Calculated properties

With r2SCAN+rVV10, we obtain for sodium indium tin chloride (Na2InSnCl5) in Cmc21 an E_form of -1.50 eV/atom.
Calculations on C26H16N2S2 in P-1 with HSE06 hybrid DFT yield a theoretical band gap of 2.18 eV.
With r2SCAN meta-GGA, we obtain for the intermetallic Mn2Ir (1 0 0) surface in Cmmm a γ_surf of 2.47 J/m2.
Calculations on hafnium tantalum indium carbide (Hf2TaInC2) in P63/mmc with r2SCAN meta-GGA yield a Hf 5d PDOS at E_F (states/eV/Hf atom) of 0.38, a Ta 5d PDOS at E_F (states/eV/Ta atom) of 0.38, an In 5s PDOS at E_F (states/eV/In atom) of 0.018, an In 5p PDOS at E_F (states/eV/In atom) of 0.11 and a C 2p PDOS at E_F (states/eV/C atom) of 0.036.
With r2SCAN+rVV10, we obtain for F-43m InAs(100) on Fm-3m SrS(100) a W_sep of 0.711 J/m2, a shortest distance across the interface of 2.71 angstrom and an interface dipole of 1.45 eV.
Calculations on TaPtTe5 in Cmcm with r2SCAN+SOC (remark: The undoped crystal's own electrons and holes change the coefficient by 10 μV/K or more up to 10²¹ per cm³ at 300 K, up to 10²¹ at 600 K and up to 10²¹ at 900 K, and the second set's often at heavier doping and lower temperature too. Those values, of which some even have their sign reversed, hang on the overlap, and on giving electrons and holes the same relaxation time. r2SCAN can close a real gap) yield a relaxation-time-normalized electrical conductivity of the undoped crystal parallel to the a axis at 300 K of 290 ×10¹⁸ per Ω m s, a relaxation-time-normalized electrical conductivity of the undoped crystal parallel to the a axis at 600 K of 280 ×10¹⁸ per Ω m s, a relaxation-time-normalized electrical conductivity of the undoped crystal parallel to the a axis at 900 K of 270 ×10¹⁸ per Ω m s, an undoped electrical conductivity over relaxation time along the b axis at 300 K of 14 ×10¹⁸ per Ω m s, an undoped electrical conductivity over relaxation time along the b axis at 600 K of 15 ×10¹⁸ per Ω m s and an undoped electrical conductivity over relaxation time along the b axis at 900 K of 15 ×10¹⁸ per Ω m s.
Calculations on K2Te3 in Cmc21 with DD-RSH-CAM with spin-orbit coupling yield a theoretical DD-RSH-CAM minimum direct gap minus fundamental gap of 0.01 eV.
With r2SCAN+SOC, we obtain for intermetallic VRh3Ga2 in P4/mmm an orbital magnetic moment of vanadium with spins along c of -0.004 Bohr magnetons.
Calculations on bismuth telluride (BiTe) in P63/mmc with GGA-PBEsol yield an avg. Fermi velocity v_F of 4.699 10⁵ m/s.
With r2SCAN meta-GGA, we obtain for the intermetallic Fe3Co2 (1 0 5) surface in I4/mmm a γ_surf of 2.67 J/m2.
With r2SCAN+rVV10, we obtain for a-SnO2-WO3-ZnO (molar ratio 71:16:13) (remark: a learned potential made the glass; this method failed its lab check; its conductivities tend to be low) a κ_AF(600 K) of 0.817 W m⁻¹ K⁻¹.
Calculations on Ag2CdSiTe4 in I-42m with G₀W₀@r2SCAN yield a lowest direct r2SCAN+G0W0 bandgap of 1.19 eV and a direct QP gap minus fundamental QP gap (G_0W_0 from r2SCAN) of 0.00 eV.
Calculations on CrCm2SbO7 in Imma with r2SCAN+U yield an abs(m_spin) on Cr (SOC) of 2.51 Bohr magnetons, a Cm spin moment magnitude (with SOC) of 6.10 Bohr magnetons and a total m_s (with SOC) of 3.00 μB per formula unit.
With PBEsol+DMFT, we obtain for Ni3In2Se2 in R-3m (+1% biaxial strain in the (0001) plane) a largest paramagnetic-state d-shell local moment at long times of 0.067 Bohr magnetons, a largest equal-time local magnetic moment of any d shell of 0.982 Bohr magnetons and a ratio of the quasiparticle effective mass to the band mass of 1.310.
Calculations on La3SnTe2 in Immm with r2SCAN meta-GGA yield a total e–ph coupling constant of 0.20, a Σλ_ν/λ for the three lowest phonon branches (ν = 1–3) of 13 %, a superconducting T_c of 0.00 K, an anisotropic superconducting transition temperature of 0.00 K, a renormalized Sommerfeld coefficient γ_0(1 + λ_ep) of 6.4 mJ/(K² mol of formula units) and a spin-summed density of states at the Fermi energy of 0.37 per eV per atom.
With r2SCAN+U+rVV10, we obtain for NaTlFe2Cl8 in C2/m an average Na Bader charge of 0.89 e, an average Tl Bader charge of 0.81 e, an average Fe Bader charge of 1.62 e and an average Cl Bader charge of -0.62 e.